{"formula": "strontium manganite (SrMnO3)", "sg": "P63/mmc", "xc": "MACE-MPA-0 (machine-learned potential)", "remark": "not the ground state", "unit cell volume [Å³]": 128.9, "number of atoms in the cell": 10, "volume per atom [Å³]": 12.89}
{"formula": "MgPd2Al2", "sg": "P4/mbm", "xc": "r2SCAN", "unit cell volume [Å³]": 157.2, "number of formula units Z": 2}
{"formula": "CaPtB", "sg": "P-6m2", "xc": "r2SCAN", "unit cell volume (Z = 1) [Å³]": 51.96}
{"formula": "Ba2GdTaO6", "sg": "I4/m", "xc": "r2SCAN", "unit cell volume [Å³]": 307.4, "number of formula units Z": 2, "volume per atom [Å³]": 15.37}
{"formula": "MgGa2GeO6", "sg": "R-3", "xc": "LDA", "unit cell volume (hexagonal axes) [Å³]": 308.7, "number of formula units Z": 3}
{"formula": "CsNaMg2Sb2", "sg": "P4mm", "xc": "PET-OMat-S (machine-learned potential)", "volume of the unit cell [Å³]": 211.0, "number of formula units Z": 1, "volume per atom [Å³]": 35.16}
{"formula": "Mn3O2(SO4)2", "sg": "P-1", "xc": "r2SCAN", "volume of the conventional unit cell [Å³]": 178.7, "number of atoms in the cell": 15}
{"formula": "NiPdSn", "sg": "I4/mmm", "xc": "MACE-MPA-0 (machine-learned potential)", "unit cell volume (12 atoms) [Å³]": 196.5, "volume per atom [Å³]": 16.37}
{"formula": "Ge2SnN4", "sg": "P21/m", "xc": "PBEsol", "unit-cell volume (Z = 2) [Å³]": 196.5, "volume per atom [Å³]": 14.03}
{"formula": "Mo2RuCu", "sg": "Cmmm", "xc": "PBEsol", "unit cell volume (Z = 2) [Å³]": 110.8}
{"formula": "MgZn3S2Se2", "sg": "Fmm2", "xc": "PET-OMAD-S (machine-learned potential)", "cell volume [Å³]": 690.9, "number of formula units Z": 4}
{"formula": "SrCa2ThS4", "sg": "P63/mmc", "xc": "r2SCAN+rVV10", "unit cell volume (16 atoms) [Å³]": 382.7}
{"formula": "β-cristobalite SiO2", "sg": "I-42d", "xc": "MS2", "volume of the unit cell [Å³]": 183.7, "number of atoms in the cell": 12, "volume per atom [Å³]": 15.31}
{"formula": "CuCdBS3", "sg": "Cc", "xc": "HSEsol", "conventional cell volume [Å³]": 400.8, "number of formula units Z": 4, "volume per atom [Å³]": 16.70}
{"formula": "BePtSe2", "sg": "P42/mmc", "xc": "r2SCAN", "volume of the conventional unit cell (Z = 2) [Å³]": 155.1}
{"formula": "VMoIrAu", "sg": "Pmmm", "xc": "PBEsol", "unit-cell volume (Z = 1) [Å³]": 58.11}
{"formula": "Mg2Ag5Cd5", "sg": "C2/m", "xc": "r2SCAN", "unit-cell volume (Z = 2) [Å³]": 451.9}
{"formula": "GdBi17Sb6Se36", "sg": "Pm", "xc": "r2SCAN+rVV10", "cell volume V [Å³]": 1752, "number of atoms in the cell": 60}
{"formula": "cubic perovskite lanthanum aluminate", "xc": "rSCAN", "volume of the unit cell [Å³]": 53.90, "number of atoms in the cell": 5}
{"formula": "LaIrAl", "sg": "Pnma", "xc": "r2SCAN", "volume of the conventional unit cell (Z = 4) [Å³]": 252.0}
{"formula": "Sn3Sb2Se6", "sg": "P-31m", "xc": "PBEsol", "volume of the unit cell [Å³]": 307.0, "number of formula units Z": 1, "volume per atom [Å³]": 27.91}
{"formula": "potassium tetraborate (K2B4O7)", "sg": "P-1", "xc": "vdW-DF-cx", "unit cell volume [Å³]": 621.4, "number of formula units Z": 4, "volume per atom [Å³]": 11.95}
{"formula": "LaMg2In9", "sg": "P-3m1", "xc": "PET-OMAD-S (machine-learned potential)", "volume of the conventional unit cell [Å³]": 297.0, "number of atoms in the cell": 12, "volume per atom [Å³]": 24.75}
{"formula": "ScAu2", "sg": "I4/mmm", "xc": "r2SCAN", "unit cell volume (6 atoms) [Å³]": 109.9, "volume per atom [Å³]": 18.31}
{"formula": "Sc2O", "sg": "P-3m1", "xc": "r2SCAN", "volume of the conventional unit cell [Å³]": 46.20, "number of atoms in the cell": 3, "volume per atom [Å³]": 15.40}
{"formula": "Y4SiO8", "sg": "C2/m", "xc": "SevenNet-l3i5 (machine-learned potential)", "cell volume V [Å³]": 365.6, "number of atoms in the cell": 26}
{"formula": "ScRhCuSi", "sg": "F-43m", "xc": "r2SCAN", "volume of the unit cell [Å³]": 226.8, "number of atoms in the cell": 16, "volume per atom [Å³]": 14.17}
{"formula": "TaPt2Ni", "sg": "I-4m2", "xc": "EAM (force field)", "unit-cell volume [Å³]": 115.9, "number of formula units Z": 2, "volume per atom [Å³]": 14.49}
{"formula": "Na2Ir(OH)6", "sg": "P-1", "xc": "r2SCAN+rVV10", "cell volume (Z = 1) [Å³]": 133.0}
{"formula": "TaCrC", "sg": "P3m1", "xc": "PET-OMat-S (machine-learned potential)", "unit cell volume (3 atoms) [Å³]": 35.80}
{"formula": "AgBiP2S6", "sg": "P-1", "xc": "PBEsol", "unit-cell volume (20 atoms) [Å³]": 435.8}
{"formula": "BaTaF7", "sg": "Pa-3", "xc": "r2SCAN", "unit cell volume (Z = 8) [Å³]": 972.7}